DFT results

We ran HSE06 on a (101)-oriented slab of LaYAu4 (approx. thickness 10 Å, Cu instead of the outermost Au) and found that its calculated electronic band gap is 0.00 eV.